Calculated properties

fluorite-type SrCl2 by the Bethe-Salpeter equation for an X-ray absorption spectrum (on r²SCAN's bands) => cross-section at the first peak of the Cl K edge by the Bethe-Salpeter equation 0.30 Mb